First-principles data

- orthorhombic LaRhO₃, nitrogen incorporated on the oxygen sublattice (NO), 8d site (0.2, 0.55, 0.7): r2SCAN with HSE06 band edges charge-state transition level (1+/0) referenced to the VBM 0.79 eV, charge-state transition level (1+/0) under the CBM 1.34 eV, charge-state transition level (0/1-) referenced to the VBM 1.56 eV, charge-state transition level (0/1-) under the CBM 0.57 eV
- Ho₃GaO₆ (Cmc2₁): r²SCAN (remark: 4f levels left out) first-order pressure coefficient of the electronic gap 22.0 meV/GPa, calculated ∂Eg/∂(ln V) -3.50 eV, calculated V(∂Eg^dir/∂V) -3.96 eV, bulk modulus B 159 GPa
- α-Ti₃O₅: r²SCAN largest atomic magnetic moment 0.52 μ_B, magnetisation μ0M 0.25 T, magnitude of the spin polarization at the Fermi level 100 %, energy gain of the FM state over the most stable alternative spin configuration 5 meV per magnetic atom
- ordered HgTeSe₁.₅S₀.₅ (Cm), biaxially strained by -1.5% in the (001) plane: r2SCAN+D3(BJ) maximum distance from Se to its first-shell neighbors 2.790 Å, εzz (z normal to the (001) plane) 0.784 %
- Pb2BiVO6 (Pnma): r²SCAN energy above the convex hull 20 meV atom⁻¹, cohesive energy per atom 4.75 eV/atom, crystallographic density Dx 7.37 g cm⁻³, spin-orbit-corrected formation energy per atom -1.680 eV/atom
- Ga₅Se₇ (R-3): r2SCAN+rVV10 formation energy per atom -0.54 eV/atom
- ordered Ba₀.₅Sr₀.₅AgSeF (P4mm), (100)-oriented surface, SrAgSeF termination above BaAgSeF, from the bulk band edges: r²SCAN surface EA 2.97 eV
- CaZnCdTeO6 (R3): GGA-PBEsol B0 135 GPa